Computed values

At the PET-OMat-S (machine-learned potential) level, orthorhombic CuCrSnS<sub>4</sub> in No. 74 shows a cell volume (Z = 4) of 536.6 Å³.

According to LAK, α-cristobalite SiO<sub>2</sub> in No. 92 has a volume of the conventional unit cell of 166.6 Å³ and a number of atoms in the cell of 12.

According to PBE, TaWMo2As4 in P-6m2 has a unit cell volume of 168.2 Å³, a number of atoms in the cell of 8 and a volume per atom of 21.02 Å³.

At the r2SCAN+D3(BJ) level, orthorhombic HfSi<sub>2</sub>C<sub>3</sub> in No. 44 shows a cell volume V (Z = 2) of 142.8 Å³ and a volume per atom of 11.90 Å³.